We ran PBEsol+U on α-copper indium diselenide and found that its unit cell volume is 388.6 Å³, its number of formula units Z is 4 and its volume per atom is 24.29 Å³.
When MoZn$_{2}$Ga (P4/mmm) is calculated with r2SCAN, the unit cell volume is 57.24 Å³, the number of atoms in the cell is 4 and the volume per atom is 14.31 Å³.
When K$_{3}$TiBr$_{7}$ (Cm) is calculated with r2SCAN+rVV10, the unit cell volume is 717.4 Å³ and the number of atoms in the cell is 22.
When Pb$_{2}$Cd$_{4}$Se$_{3}$Te$_{3}$ (Cm) is calculated with PBEsol, the unit cell volume is 767.5 Å³, the number of formula units Z is 2 and the volume per atom is 31.98 Å³.
When ZnCdTe$_{2}$ (P$\bar{4}$m2) is calculated with MACE-MPA-0+D3(BJ) (machine-learned potential), the unit cell volume is 126.9 Å³ and the number of formula units Z is 1.
We ran PBE on HfWVC$_{3}$ (P3m1) and found that its unit cell volume (6 atoms) is 63.78 Å³.
When Ge$_{13}$SiC$_{2}$ (Cm) is calculated with HSE06, the unit cell volume is 625.6 Å³, the number of atoms in the cell is 32 and the volume per atom is 19.55 Å³.
We ran PBE+D3 on LiGaS2 (P-3m1) and found that its unit cell volume (Z = 1) is 65.23 Å³ and its volume per atom is 16.31 Å³.
We ran r2SCANh on Mg$_{8}$Cd$_{4}$Zn$_{3}$BeS$_{16}$ (I$\bar{4}$m2) and found that its unit cell volume is 1407 Å³ and its number of formula units Z is 2.
When Zn$_{5}$Mn$_{4}$O$_{9}$ (Cmc2$_{1}$) is calculated with r2SCAN, the unit cell volume is 884.2 Å³ and the number of formula units Z is 4.
When Zn$_{2}$SnGeN$_{4}$ (Pmn2$_{1}$) is calculated with r2SCAN, the unit cell volume is 197.3 Å³ and the number of atoms in the cell is 16.
When HfTaN (P4/nmm) is calculated with r2SCAN, the unit cell volume is 84.42 Å³ and the number of atoms in the cell is 6.
When In$_{2}$AlAs$_{2}$Sb (I$\bar{4}$m2) is calculated with mBEEF, the unit cell volume is 340.4 Å³ and the number of formula units Z is 2.
When ScTi$_{2}$Zn$_{6}$ (P6/mmm) is calculated with TM, the unit cell volume is 136.9 Å³ and the number of formula units Z is 1.
We ran r2SCAN+rVV10 on CaCoSc$_{2}$SbI$_{4}$ (R3m) and found that its unit cell volume (hexagonal axes) is 836.7 Å³, its number of formula units Z is 3 and its volume per atom is 30.99 Å³.
We ran r2SCAN on Y$_{2}$C$_{2}$Te (C2/m) and found that its unit cell volume is 199.5 Å³, its number of atoms in the cell is 10 and its volume per atom is 19.95 Å³.
When Sc$_{2}$Zr$_{5}$Ir$_{3}$ (P4/mbm) is calculated with r2SCAN, the unit cell volume (20 atoms) is 421.2 Å³.
When BiLaO$_{3}$ (R3c) is calculated with PBE, the unit cell volume (hexagonal axes, Z = 6) is 528.2 Å³.
We ran OFR2 on MgCd3Te2S2 (Fmm2) and found that its unit cell volume (32 atoms) is 918.5 Å³ and its volume per atom is 28.70 Å³.
When SiSn (Fm-3m) is calculated with GFN1-xTB (tight binding), the unit cell volume is 157.1 Å³, the number of atoms in the cell is 8 and the volume per atom is 19.64 Å³.
When K2AgMnF6 (Fm-3m) is calculated with PBE, the unit cell volume is 648.9 Å³ and the number of formula units Z is 4.
When pyrochlore cadmium pyrotantalate is calculated with MACE-MPA-0+D3(BJ) (machine-learned potential), the unit cell volume (88 atoms) is 1148 Å³.
When GeSi3O8 (C2) is calculated with MACE-MPA-0 (machine-learned potential), the unit cell volume is 376.9 Å³, the number of formula units Z is 2 and the volume per atom is 15.70 Å³.
We ran r2SCAN on Nd4Rh4Ge3 (C2/c) and found that its unit cell volume (Z = 4) is 905.1 Å³ and its volume per atom is 20.57 Å³.